Simulation summary

When tetragonal BaAc2ZnTe5 (I4/mcm, no. 140) (temperature: 300) is calculated with Boltzmann equation in r²SCAN, the mean width of the phonons, as a share of their frequency, at 300 K by the Boltzmann equation in r2SCAN is 8.15 %.